DFT results

[r2SCAN+rVV10] Y5AlTe4 (space group I4/m): unit cell volume (Z = 2) = 577.0 Å³
[r2SCAN+rVV10] Zn3SiAs4 (space group #121): unit cell volume (Z = 2) = 343.8 Å³
[PBEsol] intermetallic PdIr3Co12 (space group #187): unit cell volume = 185.5 Å³, number of formula units Z = 1, volume per atom = 11.59 Å³
[SevenNet-0 (machine-learned potential)] tantalum oxide Ta2O5 (space group #25) (remark: doubtful): unit cell volume (14 atoms) = 178.6 Å³
[PBE] intermetallic Hf2CoCu (space group #225): unit cell volume (Z = 4) = 262.1 Å³
[r2SCAN] intermetallic Ta2W2Ir (space group #139): unit cell volume = 163.9 Å³, number of atoms in the cell = 10
[r2SCAN] anti-rutile Ti2N: unit cell volume = 73.98 Å³, number of atoms in the cell = 6, volume per atom = 12.33 Å³
[HSE06] sodium strontium tin telluride Na2SrSnTe4 (space group #121): unit cell volume = 520.0 Å³, number of formula units Z = 2
[r2SCAN] scandium magnesium carbide Sc2Mg2C (space group #166): unit cell volume (hexagonal axes, Z = 3) = 301.9 Å³
[LDA] zinc oxide ZnO: unit cell volume = 45.32 Å³, number of formula units Z = 2, volume per atom = 11.33 Å³
[r2SCAN] TaRhNi4 (space group F-43m): unit cell volume = 285.8 Å³, number of atoms in the cell = 24
[r2SCAN] intermetallic CaPdIn3 (space group #107): unit cell volume = 245.1 Å³, number of formula units Z = 2
[PET-OMat-S+D3(BJ) (machine-learned potential)] MgSiN2 (space group #156): unit cell volume = 43.18 Å³, number of formula units Z = 1
[r2SCAN+SOC] cadmium aluminum fluoride CdAlF6 (space group #148): unit cell volume (hexagonal axes, 24 atoms) = 298.9 Å³
[AM05+U] YGeS (space group #129): unit cell volume = 121.4 Å³, number of atoms in the cell = 6
[PBEsol] calcium zirconium titanium oxide Ca2ZrTiO6 (space group #99): unit cell volume = 130.4 Å³, number of formula units Z = 1